Task: estimate the HSE06 result for CsTlAg2Br3Cl (P1).
Answer: volume of the unit cell 301.6 Å³, number of formula units Z 1 and volume per atom 37.70 Å³

Task: estimate the r2SCAN result for Zn2HfF8 (C2/m).
Answer: unit-cell volume 277.2 Å³ and number of atoms in the cell 22

Task: estimate the PET-MAD-S 1.6 (machine-learned potential) result for PtGeSe (Pca21).
Answer: conventional cell volume (12 atoms) 223.7 Å³

Q: What does r2SCAN+D4 give for GaIrSe3 (R3m)?
A: The volume of the conventional unit cell (hexagonal axes) is 333.8 Å³, the number of atoms in the cell is 15 and the volume per atom is 22.25 Å³.

Q: What does r2SCAN give for TiNbB (P3m1)?
A: The conventional cell volume (Z = 1) is 43.46 Å³.

Task: estimate the r2SCAN result for AgIn5S8 (F-43m).
Answer: cell volume 1289 Å³ and number of formula units Z 4

Task: estimate the HSE06 result for FeGa (P6/mmm).
Answer: cell volume V 95.09 Å³, number of formula units Z 3 and volume per atom 15.85 Å³

Q: What does PET-OMat-S (machine-learned potential) give for ordered TaW1.5Mo0.5 (Cmm2)?
A: The unit cell volume is 200.7 Å³ and the number of atoms in the cell is 12.

Task: estimate the r2SCAN result for Rh2P (Fm-3m).
Answer: conventional cell volume 169.4 Å³ and number of formula units Z 4

Task: estimate the HSEsol result for Ag2In2GaSn3 (C222) (remark: doubtful: it relaxed to a cell whose proportions differ from the given one's by over 8%).
Answer: volume of the conventional unit cell 361.0 Å³, number of formula units Z 2 and volume per atom 22.56 Å³

Q: What does r2SCAN give for Sr2IrO5 (Pna21)?
A: The cell volume V (64 atoms) is 871.0 Å³.

Q: What does AM05 give for Zr3Mo3C4 (C2)?
A: The cell volume is 259.6 Å³, the number of atoms in the cell is 20 and the volume per atom is 12.98 Å³.

Q: What does r2SCAN+rVV10 give for VTe2 (P63mc) (remark: doubtful)?
A: The volume of the unit cell is 159.0 Å³ and the number of atoms in the cell is 6.

Task: estimate the PBE+D3(BJ) result for Hg2AsI (R3m).
Answer: cell volume (hexagonal axes) 407.8 Å³ and number of atoms in the cell 12

Q: What does r2SCAN+rVV10 give for ordered In0.5Ga0.5S (P-1)?
A: The conventional cell volume is 181.3 Å³ and the number of atoms in the cell is 8.

Q: What does vdW-DF2 give for fcc La (Fm-3m)?
A: The volume of the conventional unit cell (4 atoms) is 162.1 Å³.